DFT results

| Crystal | Symmetry | Functional | Result |
|---|---|---|---|
| Pt3FeLa2As4 | P-4m2 | DFT-r2SCAN | g(EF) 0.46 per eV per atom |
| NaHCl2 | R-3m | r²SCAN+rVV10 | mass density 1.78 g cm⁻³; energy of cohesion 2.88 eV atom⁻¹ |